SrCdB8O14 (Pm), ion: Mn2+, site: Cd
functional: r²SCAN+U, scaled to measurement
r²SCAN+U emission energy Eem of Mn²⁺: 2.37 eV

rhombohedral WCdMg₂O₆ (R3, No. 146)
functional: r²SCAN+U, scaled to measurement
r²SCAN+U emission energy Eem of Mn²⁺: 1.62 eV

orthorhombic calcium hafnium oxide (Pnma, No. 62)
functional: r²SCAN+U, scaled to measurement
r²SCAN+U emission energy Eem of Mn²⁺: 2.11 eV